First-principles data

formula; space group; method; result
Mg2MnAl2; I4/mmm; DFT-r2SCAN; "conventional cell volume (Z = 2) 174.0 Å³; volume per atom 17.40 Å³"
CdZnOF2; Cc; rev-vdW-DF2; cell volume (Z = 4) 269.2 Å³
In2AlTe3; No. 12; SevenNet-l3i5+D3(BJ) (machine-learned potential); conventional cell volume (Z = 4) 789.9 Å³
ordered Sn0.2Ge0.7Si0.1; No. 1; DFT-r2SCAN; "unit cell volume 247.3 Å³; number of atoms in the cell 10"